With PBEsol+DMFT, we obtain for TiRh4Zn2Mg [P4/mmm] an electronic specific heat coefficient C_el/T of 7.528 mJ/(mol K²).